At the HSE06 level, interstitial C next to interstitial H in diamond cubic Si [Fd-3m] shows a transition level above valence band (+1/0) of 0.58 eV, a transition level below conduction band (+1/0) of 0.56 eV, a transition level above valence band (0/-1) of 1.06 eV and a transition level below conduction band (0/-1) of 0.09 eV.

According to HSE06, a Sn_In center in In2Ag2Se3S [C2] has a transition level above valence band (+1/0) of 1.15 eV and a transition level below conduction band (+1/0) of 0.01 eV.

According to r2SCAN+rVV10 with HSE06 band edges, a Sn_i center in Sn2Ca5As6 [Pbam] has a transition level above valence band (+2/0) of 0.26 eV, a transition level below conduction band (+2/0) of 0.54 eV, a transition level above valence band (0/-1) of 0.29 eV, a transition level below conduction band (0/-1) of 0.51 eV, a transition level above valence band (-1/-2) of 0.61 eV and a transition level below conduction band (-1/-2) of 0.19 eV.

At the HSE06 level, O vacancy in MgSnO3 [R3c] (remark: further charges may be stable) shows a transition level above valence band (+2/+1) of 2.66 eV, a transition level below conduction band (+2/+1) of 1.48 eV, a transition level above valence band (+1/0) of 2.85 eV and a transition level below conduction band (+1/0) of 1.29 eV.